{"formula": "wurtz-stannite CdLi2S4Si", "case": "calculated at 600 K", "xc": "r²SCAN", "median free path of the heat carriers [nm]": 67, "median speed of heat-carrying phonons [km s⁻¹]": 2.2, "median relaxation time τ of the heat carriers [ps]": 20}
{"formula": "BaSr2Ca2Si2N6", "sg": "C2/c", "xc": "r2SCAN+U ΔSCF, scaled to measurement", "estimated lowest 4f→5d absorption energy of Ce³⁺ [eV]": 1.60}
{"formula": "non-crystalline Hf0.55Ta0.45Ox", "xc": "r2SCAN+rVV10", "remark": "a learned potential made the glass", "electronic contribution to the dielectric constant": 4.32, "ε_s": 19.7}
{"formula": "C20H12CuN2O4", "sg": "#15", "xc": "r2SCAN+rVV10 shifted to the HSE06 gap", "static refractive index n(0)": 1.84, "ion-clamped dielectric constant": 3.39, "real refractive index (589 nm)": 1.90, "long-wavelength birefringence": 0.358, "birefringence at 589 nm": 0.415, "V-number": 20}
{"formula": "CZr3", "sg": "#71", "xc": "r²SCAN", "worst-axis ρ_0λ [×10⁻¹⁶ Ω m²]": 17.8}
{"formula": "beta-CrI6Tl4", "xc": "r2SCAN+U+rVV10", "pressure derivative of the band gap [meV/GPa]": -92.0, "calculated bandgap volume deformation potential α_V [eV]": 1.67, "calculated logarithmic volume derivative of the minimum direct bandgap [eV]": 1.68, "logarithmic volume derivative of the magnetic moment": 0.09, "hydrostatic bulk modulus [GPa]": 18.1}
{"formula": "NiPtZn3Sn2", "sg": "P63/mmc", "xc": "r²SCAN", "reflectance at 450 nm [%]": 56, "reflectance at 550 nm [%]": 55, "reflectance at 633 nm [%]": 53, "reflectance at 650 nm [%]": 53}
{"formula": "BaZnAlGe2", "sg": "I-4m2", "xc": "r²SCAN", "interband ε_2 averaged over 800–2500 nm": 15}